Q: What does r²SCAN+rVV10 give for AgAuTe$_2$S$_2$ (No. 13)?
A: The states at the Fermi level is 0.038 per eV per atom.